{"compound": "Rb2NaGdH6", "space_group": "Fm-3m", "method": "r²SCAN+U, at the ground state's structure", "predicted Ce³⁺ 5d level position below the host CBM [eV]": 0.50}
{"compound": "Br6 Gd1 K3", "space_group": "P21/c, No. 14", "method": "PBEsol, at the ground state's structure", "predicted Ce³⁺ 5d level position below the host CBM [eV]": 1.21}